DFT results

## rhombohedral Pb16HgZr15O48 [R3]
HSE06 results
magnetic moment: 0.00 μB/formula unit